Within r2SCAN, Dy2Zn(SO4)2(TeO3)2 (P-1) is found to have a cell volume V (Z = 1) of 284.6 Å³.
Within HSE06, Rb2AuRhF6 (Fm-3m) is found to have a cell volume V (Z = 4) of 691.8 Å³ and a volume per atom of 17.29 Å³.
Within optPBE-vdW, Rb2KZrOF5 (I4mm, no. 107) is found to have a cell volume V (20 atoms) of 394.3 Å³.
Y2RuSi (Amm2) was studied in HSE06, where its cell volume V equals 173.7 Å³ and its number of formula units Z equals 2.
AgB3O5 (Pna2_1, no. 33) was studied in r2SCAN, where its cell volume V equals 369.0 Å³ and its number of formula units Z equals 4.
Within r2SCAN, Cs2RbInI4 (P2/m, no. 10) is found to have a cell volume V of 419.9 Å³ and a number of formula units Z of 1.
Within PBEsol, ZrCoGe (Cmc21) is found to have a cell volume V (Z = 4) of 184.0 Å³.
Sb2Se2Te (R-3m, no. 166) was studied in r2SCAN+D4, where its cell volume V (hexagonal axes, Z = 3) equals 435.0 Å³.
monoclinic Cu2SnS3 was studied in PBE, where its cell volume V (Z = 4) equals 496.7 Å³.
Li3NbTeS3 (R3m, no. 160) was studied in PBE, where its cell volume V (hexagonal axes) equals 725.5 Å³ and its number of atoms in the cell equals 24.
Within r2SCAN, Li5AgCu4 (Cmmm, no. 65) is found to have a cell volume V of 274.6 Å³ and a number of formula units Z of 2.
marcasite-type RuSb2 was studied in PET-MAD-S 1.6 (machine-learned potential), where its cell volume V (Z = 2) equals 129.3 Å³.
FePdSn3Pb (C2, no. 5) was studied in SevenNet-0 (machine-learned potential), where its cell volume V (Z = 2) equals 257.8 Å³ and its volume per atom equals 21.48 Å³.
Li2Hg2In (I4mm, no. 107) was studied in PBE, where its cell volume V (Z = 2) equals 204.2 Å³.
Within HSEsol, CuCdAlTe3 (C222_1, no. 20) is found to have a cell volume V (Z = 4) of 696.2 Å³.
In3Ga3N2P2As2 (P1, no. 1) was studied in PBEsol, where its cell volume V (12 atoms) equals 237.0 Å³.
Within HSEsol, MgInPTe (Cc, no. 9) is found to have a cell volume V of 461.1 Å³ and a number of formula units Z of 4.
Within r2SCAN+U, FeOF (P2_1/c, no. 14) is found to have a cell volume V (12 atoms) of 133.7 Å³.
Na2TcN (Immm) was studied in r2SCAN, where its cell volume V equals 147.4 Å³ and its number of formula units Z equals 2.
TlCuZn10S12 (Cm) was studied in r2SCANh, where its cell volume V equals 961.9 Å³ and its number of formula units Z equals 2.
Within MACE-MPA-0 (machine-learned potential), SrScCuS3 (Cmcm, no. 63) is found to have a cell volume V (Z = 4) of 484.2 Å³.
Mg2PoTe (Pna21) was studied in r2SCAN+rVV10, where its cell volume V (Z = 4) equals 557.8 Å³ and its volume per atom equals 34.86 Å³.
Within r2SCAN, La2Mg16Rh (R3m, no. 160) is found to have a cell volume V (hexagonal axes, 57 atoms) of 1359 Å³.
Within PET-MAD-S 1.6+D3(BJ) (machine-learned potential), TiSnO4 (I4_1md, no. 109) is found to have a cell volume V (24 atoms) of 268.5 Å³.
Within r2SCAN+U, Ni5HfO4(BO3)2 (Pnma, no. 62) is found to have a cell volume V (72 atoms) of 703.4 Å³.
SrZn2As2 (I4/mmm) was studied in PET-OMAD-S (machine-learned potential), where its cell volume V equals 209.8 Å³ and its number of atoms in the cell equals 10.
Within HSE06+D3, MnBrCl (P3m1) is found to have a cell volume V (Z = 1) of 71.76 Å³.
TaO2 (P2_1/c, no. 14) was studied in r2SCAN, where its cell volume V (12 atoms) equals 139.9 Å³.
Within r2SCAN, Na2NbSbO6 (R3, no. 146) is found to have a cell volume V (hexagonal axes) of 388.2 Å³, a number of atoms in the cell of 30 and a volume per atom of 12.94 Å³.
Within PBEsol, Na3As (P6_3/mmc, no. 194) is found to have a cell volume V of 197.2 Å³, a number of formula units Z of 2 and a volume per atom of 24.65 Å³.
BaLaPd2 (Pmn21) was studied in r2SCAN, where its cell volume V (8 atoms) equals 225.0 Å³.
Cs2TaNbO6 (Fm-3m, no. 225) was studied in PBE, where its cell volume V equals 568.8 Å³ and its number of atoms in the cell equals 40.